DFT-PBEsol predicts that Ca$_{8}$InN$_{4}$ (R$\bar{3}$m, rhombohedral) has a unit cell volume (hexagonal axes, 39 atoms) of 985.7 Å³ and a volume per atom of 25.27 Å³.
WC gives CsKWF$_{6}$ (P4$_{2}$/mmc, tetragonal) a unit cell volume of 340.9 Å³, a number of atoms in the cell of 18 and a volume per atom of 18.94 Å³.
HISS gives Ag$_{8}$CuIn$_{3}$ (P3m1, trigonal) a unit cell volume (Z = 1) of 228.2 Å³.
DFT-r2SCAN gives Zn$_{2}$InSb$_{2}$ (I4/mmm, tetragonal) a unit cell volume of 253.3 Å³, a number of atoms in the cell of 10 and a volume per atom of 25.33 Å³.
HSEsol predicts that Cu$_{2}$CdTiSe$_{4}$ (Pmn2$_{1}$, orthorhombic) has a unit cell volume (16 atoms) of 365.0 Å³.
r2SCAN+rVV10 predicts that Ruddlesden-Popper Ba2SnO4 (I4/mmm) has a unit cell volume of 227.5 Å³, a number of atoms in the cell of 14 and a volume per atom of 16.25 Å³.
DFT-PBEsol predicts that LaWP$_{3}$ (R$\bar{3}$c, rhombohedral) has a unit cell volume (hexagonal axes) of 599.5 Å³ and a number of atoms in the cell of 30.
DFT-HSE06 predicts that Nb$_{4}$Pt (C2/m, monoclinic) has a unit cell volume of 170.5 Å³ and a number of atoms in the cell of 10.
DFT-HSE06 predicts that Y$_{3}$GaN$_{2}$ (P6$_{3}$/mmc, hexagonal) has a unit cell volume (Z = 2) of 215.8 Å³.
DFT-r2SCAN gives HfNb$_{3}$Mn$_{4}$ (P4/mmm, tetragonal) a unit cell volume (8 atoms) of 115.8 Å³.
r2SCAN+rVV10 predicts that InSn2Br5 (I4/mcm) has a unit cell volume (Z = 4) of 974.4 Å³.
SevenNet-0 (machine-learned potential) gives Pt$_{5}$SnSb (P4/mmm, tetragonal) a unit cell volume (7 atoms) of 126.1 Å³.
DFT-r2SCAN gives ScTaCo$_{2}$Sb$_{2}$ (I$\bar{4}$2d, tetragonal) a unit cell volume of 425.5 Å³ and a number of atoms in the cell of 24.
DFT-r2SCAN gives the scandium rhodium zinc boride Sc2Rh5ZnB2 (P4/mbm) a unit cell volume (20 atoms) of 261.4 Å³.
DFT-r2SCAN gives ReIrSi$_{2}$ (P2$_{1}$, monoclinic) a unit cell volume of 109.5 Å³ and a number of atoms in the cell of 8.
DFT (LDA) predicts that ScTiN2 (P4/mmm) has a unit cell volume of 39.63 Å³, a number of formula units Z of 1 and a volume per atom of 9.908 Å³.
MACE-MPA-0 (machine-learned potential) predicts that InAl$_{2}$N$_{3}$ (Cm, monoclinic) has a unit cell volume of 292.5 Å³ and a number of atoms in the cell of 24.
DFT-PBEsol predicts that Co4PtNi2 (Cm) has a unit cell volume (14 atoms) of 158.4 Å³.
DFT-r2SCAN gives Y$_{6}$CN$_{2}$ (C2/m, monoclinic) a unit cell volume (Z = 2) of 389.2 Å³.
DFT-r2SCAN predicts that SnSi$_{7}$C$_{2}$ (Cm, monoclinic) has a unit cell volume of 339.4 Å³, a number of formula units Z of 2 and a volume per atom of 16.97 Å³.
DFT-r2SCAN predicts that NaLiCrO4 (I-4) has a unit cell volume (14 atoms) of 207.0 Å³.
r2SCAN+U predicts that HgPu$_{2}$F$_{7}$ (P$\bar{1}$, triclinic) has a unit cell volume of 193.4 Å³, a number of formula units Z of 1 and a volume per atom of 19.34 Å³.
r2SCAN+rVV10 predicts that Tl$_{5}$TaS$_{4}$Cl$_{2}$ (Amm2, orthorhombic) has a unit cell volume of 736.8 Å³ and a number of atoms in the cell of 24.
DFT-r2SCAN predicts that AgV$_{3}$O$_{8}$ (P$\bar{3}$m1, trigonal) has a unit cell volume (12 atoms) of 162.8 Å³.